Simulation summary

We ran r²SCAN+rVV10 with HSE06 band edges on a Mg-for-Cu substitution in potassium copper niobium selenide KCu2NbSe4 (No. 40) (site 4a at 0 0 0.26) and found that its unpaired electron count at charge +1 is 0.00 and its unpaired electron count at charge 0 is 1.
We ran r²SCAN with HSE06 band edges on a Mg-for-Si substitution in beta-Si3N4 (remark: further charges may be stable) and found that its unpaired electron count at charge 0 is 2, its unpaired electron count at charge -1 is 1 and its unpaired electron count at charge -2 is 0.00.
When a Cr-for-Ge substitution in Ag2CdGeS4 (No. 31) is calculated with r²SCAN with HSE06 band edges, the unpaired electron count at charge +1 is 1, the unpaired electron count at charge 0 is 2 and the unpaired electron count at charge -1 is 3.
When a F-for-S substitution in barium titanium sulfide Ba2TiS4 (No. 62) (site 4c at 0.19 0.25 0.4) is calculated with r²SCAN+rVV10 with HSE06 band edges (remark: further charges may be stable), the unpaired electron count at charge +1 is 0.00 and the unpaired electron count at charge 0 is 1.
When Si on O's site in HfO2 (Pca21) (site 4a at 0.13 0.43 0.36) is calculated with r²SCAN with HSE06 band edges (remark: further charges may be stable), the unpaired electron count at charge +4 is 0.00, the unpaired electron count at charge +2 is 0.00, the unpaired electron count at charge +1 is 1, the unpaired electron count at charge 0 is 0.00 and the unpaired electron count at charge -2 is 0.00.
We ran r²SCAN with HSE06 band edges on a Mg-for-Cu substitution in sulvanite-type Cu3VSe4 and found that its unpaired electron count at charge +1 is 0.00 and its unpaired electron count at charge 0 is 1.
When F on O's site in FrSc(SeO4)2 (P-3) (site 2d at 1/3 2/3 0.13) is calculated with r²SCAN with HSE06 band edges, the unpaired electron count at charge +1 is 0.00, the unpaired electron count at charge 0 is 1 and the unpaired electron count at charge -1 is 0.00.
When an In vacancy defect in AgInTeSe (No. 9) is calculated with r²SCAN+rVV10 with HSE06 band edges, the unpaired electron count at charge +1 is 0.00, the unpaired electron count at charge 0 is 1, the unpaired electron count at charge -1 is 0.00 and the unpaired electron count at charge -2 is 1.
When Zn vacancy in wurtzite ZnO (P63mc) is calculated with r²SCAN with HSE06 band edges (remark: further charges may be stable), the unpaired electron count at charge -1 is 1 and the unpaired electron count at charge -2 is 0.00.
When the Zn self-interstitial in alpha-BaZn2As2 (No. 62) is calculated with r²SCAN with HSE06 band edges (remark: further charges may be stable), the unpaired electron count at charge +2 is 0.00 and the unpaired electron count at charge +1 is 1.
When H in an interstitial position in Tb3WO6(BO3) (No. 173) is calculated with r²SCAN with HSE06 band edges, the unpaired electron count at charge +1 is 0.00, the unpaired electron count at charge 0 is 1 and the unpaired electron count at charge -1 is 0.00.
When Sb on Ge's site in wurtzite-stannite Cu2CdGeS4 (Pmn21) is calculated with r²SCAN with HSE06 band edges, the unpaired electron count at charge +1 is 0.00, the unpaired electron count at charge 0 is 1 and the unpaired electron count at charge -1 is 0.00.
We ran r²SCAN with HSE06 band edges on La on the Zn site in lanthanum zinc oxide La2Zn2O5 (No. 62) (site 4c at 0.04 0.25 0.95) and found that its unpaired electron count at charge +1 is 0.00, its unpaired electron count at charge 0 is 1 and its unpaired electron count at charge -1 is 0.00.
We ran r²SCAN with HSE06 band edges on a La vacancy defect in lanthanum tungsten oxide La6WO12 (No. 148) and found that its unpaired electron count at charge +3 is 0.00, its unpaired electron count at charge +2 is 1, its unpaired electron count at charge 0 is 1, its unpaired electron count at charge -1 is 0.00, its unpaired electron count at charge -2 is 1 and its unpaired electron count at charge -3 is 0.00.
We ran r²SCAN with HSE06 band edges on Cs vacancy in Cs3ZnH5 (I4/mcm) (site 8h at 0.18 0.68 0) (remark: further charges may be stable) and found that its unpaired electron count at charge 0 is 1 and its unpaired electron count at charge -1 is 0.00.
We ran r²SCAN+rVV10 with HSE06 band edges on a H vacancy defect in C20H14O2 (No. 2) (site 2i at 0.46 0.85 0.29) and found that its unpaired electron count at charge +1 is 0.00, its unpaired electron count at charge 0 is 1 and its unpaired electron count at charge -1 is 0.00.
When a Pt-for-Mo substitution in 2H-MoS2 is calculated with r²SCAN+rVV10 with HSE06 band edges, the unpaired electron count at charge +1 is 1, the unpaired electron count at charge -1 is 1 and the unpaired electron count at charge -2 is 0.00.
When Mn in an interstitial position in rutile TiO2 (No. 136) is calculated with r²SCAN with HSE06 band edges (remark: further charges may be stable), the unpaired electron count at charge +6 is 1, the unpaired electron count at charge +4 is 3, the unpaired electron count at charge +2 is 3 and the unpaired electron count at charge +1 is 0.00.
We ran r²SCAN with HSE06 band edges on N on the Al site in gallium aluminum nitride Ga3AlN4 (No. 215) and found that its unpaired electron count at charge +2 is 0.00, its unpaired electron count at charge +1 is 1, its unpaired electron count at charge 0 is 0.00 and its unpaired electron count at charge -1 is 1.
When Mg on the Sr site in strontium magnesium hydride Sr2MgH6 (No. 164) is calculated with r²SCAN with HSE06 band edges, the unpaired electron count at charge +2 is 0.00, the unpaired electron count at charge 0 is 0.00, the unpaired electron count at charge -1 is 1 and the unpaired electron count at charge -2 is 0.00.
When a N-for-S substitution in Tb2Ti2O5S2 (No. 139) is calculated with r²SCAN with HSE06 band edges, the unpaired electron count at charge +3 is 0.00, the unpaired electron count at charge +2 is 1, the unpaired electron count at charge +1 is 0.00 and the unpaired electron count at charge -1 is 0.00.
We ran r²SCAN with HSE06 band edges on a Si-for-B substitution in Ba2BN2F (No. 62) and found that its unpaired electron count at charge +1 is 0.00, its unpaired electron count at charge 0 is 1, its unpaired electron count at charge -1 is 0.00 and its unpaired electron count at charge -2 is 1.
When a Zn vacancy defect in strontium zinc oxide Sr2ZnO3 (No. 62) is calculated with r²SCAN with HSE06 band edges (remark: further charges may be stable), the unpaired electron count at charge +2 is 0.00, the unpaired electron count at charge +1 is 1, the unpaired electron count at charge -1 is 1 and the unpaired electron count at charge -2 is 0.00.